## Na2PbCd3O6 (space group P3112)
hybrid DFT (HSE06) results
computed energy band gap: 1.8 eV

## Sc6IrO12 (space group R-3)
r2SCAN+D3(BJ) results
computed energy band gap: 0.9 eV

## Pr6MoO12 (space group R-3)
DFT (r2SCAN) results
remark: 4f levels left out
computed energy band gap: 2.5 eV

## monoclinic PdAgAs₂O₇ (space group C2)
hybrid DFT (HSE06) results
computed energy band gap: 1.4 eV

## orthorhombic WMoPtNi intermetallic (space group Pmmm)
HSEsol results
computed energy band gap: 0.0 eV

## orthorhombic Ca₃SbP (space group Pnma)
hybrid DFT (HSE06) results
computed energy band gap: 1.7 eV

## rhombohedral ordered Ga₀.₅Al₀.₅CrO₃ (space group R3)
hybrid DFT (HSE06) results
computed energy band gap: 4.6 eV

## LiH2SeI (space group Pmma)
hybrid DFT (HSE06) results
computed energy band gap: 4.3 eV

## cubic cobalt sulfoantimonide (space group P2₁3)
DFT (r2SCAN) results
computed energy band gap: 0.8 eV
experimental value: CoSbS (Pbca): band gap = 0.69 eV (thermal gap from high-temperature resistivity, Arrhenius fit of resistivity)

## orthorhombic Zn₂Be₄₉Pt₁₂HfLu₃Li₅ (space group Pmm2)
hybrid DFT (HSE06) results
computed energy band gap: 0.1 eV

## Pm2TbYN4 (space group P2/m)
hybrid DFT (HSE06) results
remark: 4f levels left out
computed energy band gap: 0.7 eV

## tetragonal GeSi₂ (space group I4̄m2), +2.4% [001] uniaxial strain, lateral dimensions fixed
hybrid DFT (HSE06) results
computed energy band gap: 1.0 eV

## orthorhombic CsFeCl₃·2H₂O (space group Pcca)
hybrid DFT (HSE06) results
computed energy band gap: 4.0 eV

## rhombohedral barium indium antimonide BaIn₂Sb₂ (space group R3̄m)
r2SCAN+rVV10 results
remark: without spin-orbit coupling
computed energy band gap: 0.0 eV

## orthorhombic In₃CuSb₂Te₂ (space group Fmm2)
HSE06+D3 results
computed energy band gap: 0.6 eV

## TaMo3 (space group Fm-3m)
SCAN+rVV10 results
computed energy band gap: 0.0 eV